Computed values

Q: What does r²SCAN+rVV10 give for H7LuMgTi [P3m1]?
A: The atomic volume is 8.0 Å³/atom.

Task: estimate the the Bethe-Salpeter equation (on r²SCAN's bands) result for LiInO2 [I41/amd].
Answer: Eb^BSE (lowest singlet exciton) 0.246 eV, energy of the first bright exciton relative to the lowest singlet exciton 0.000 meV, offset above S1 of the lowest singlet exciton that is not optically dark 0.000 meV, total oscillator strength of the lowest bright exciton 0.81 per nm³, polarization-maximized oscillator strength of the lowest bright excitonic transition 2.4 per nm³ and ΔEST 32.5 meV

Q: What does DD-RSH-CAM give for a missing O atom (Va_O) in Bi6CaO20V4 [P-1] (Wyck. 2i, x/a = 0.06, y/b = 0.81, z/c = 0.42) (remark: further charges may be stable)?
A: The charge-state transition level (+/2+) referenced to the VBM is 2.96 eV and the charge-state transition level (0/+) referenced to the VBM is 4.57 eV.

Task: estimate the r²SCAN+rVV10 result for GaSe3Ti [P2_1/m].
Answer: Ti quadrupolar coupling constant CQ (absolute value) 9.36 MHz and highest Ti NQR frequency 1.83 MHz

Q: What does Boltzmann equation in r²SCAN+rVV10 give for Sb2Se3 [P2_1/m] (temperature: 300)?
A: The r2SCAN BTE mode-averaged phonon linewidth normalized by frequency at room temperature is 10.81 %.

Task: estimate the DFT (r2SCAN) result for AuBa2In4Pd3 [P-4m2].
Answer: hyperbolic bandwidth 0.00 eV and ⟨ε2^inter⟩ (800–2500 nm) 37

Q: What does DFT (r2SCAN) give for amorphous Si60Y23Zr17 oxynitride with 29% N (remark: a learned potential made the glass)?
A: The static k value is 11.832.

Q: What does hybrid DFT (HSE06) give for AlBiO6Te [P312]?
A: The theoretical minimum direct energy gap is 4.01 eV.

Task: estimate the r²SCAN + spin-orbit coupling result for hole transport in AgFMoO3 [P2_1/m].
Answer: S (600 K, doping 1e+18 cm⁻³) 834 uV/K, S (600 K, doping 1e+19 cm⁻³) 636 uV/K, S (600 K, doping 1e+20 cm⁻³) 437 uV/K and S (600 K, doping 1e+21 cm⁻³) 241 uV/K

Q: What does DFT (PBEsol) give for Au replacing Pt (AuPt) (site 1 of 3) in AlPt5 [Cmmm] (1/30 substitution)?
A: The DOS within ~0.4 eV of EF is 0.707 states/eV per atom.

Q: What does DFT (r2SCAN) give for Ag2MgSe4Sn [P-42m]?
A: The bulk modulus is 49 GPa.

Q: What does r²SCAN+DMFT at 600 K give for NaV2O5 [Pmmn]?
A: The relative DMFT spectral weight of the magnetic ions at the poorer gap edge (taken as 0 for no gap or a gap set by a wide band) is 0.00 %.

Q: What does DFT-LDA give for Nb3Rh [Pm-3n]?
A: The DOS within ~0.2 eV of EF is 0.803 states/eV per atom.

Task: estimate the hybrid DFT (HSE06) result for RaNiCm2O5 [Immm].
Answer: theoretical minimum direct energy gap 3.77 eV and theoretical band gap in the presence of spin-orbit coupling 3.49 eV

Q: What does r²SCAN+rVV10 give for amorphous Al39B22Ca20Si19 oxide (remark: a learned potential made the glass; this method failed its lab check; its conductivities tend to be low)?
A: The Allen-Feldman thermal conductivity at 600 K is 1.05 W/m-K.

Task: estimate the DFT (r2SCAN) result for Mg2O4Si [I-42d].
Answer: first-order pressure coefficient of the electronic gap 183 meV/GPa, theoretical change in band gap per unit volumetric strain -10.6 eV, theoretical volume deformation potential of the minimum direct band gap -12.6 eV and bulk modulus B 57.9 GPa
Measurements on Mg2O4Si (Pnma) find a bulk modulus of 127.3 GPa (298 K, isothermal).